Simulation summary

At the r²SCAN level, ordered Ba0.5Sr0.5HgSb (space group P-3m1, No. 164) shows a volume of the unit cell (6 atoms) of 193.5 Å³.
At the SevenNet-l3i5 (machine-learned potential) level, Ni3Ca2 (space group P-3m1, No. 164) shows a unit-cell volume of 113.3 Å³ and a number of atoms in the cell of 5.
According to HSEsol, GaRu8 (space group I4/mmm, No. 139) has a unit cell volume of 237.3 Å³ and a number of formula units Z of 2.
At the r²SCAN level, Ho3Pd8Sb4 (space group Fm-3m) shows a cell volume (120 atoms) of 2279 Å³ and a volume per atom of 18.99 Å³.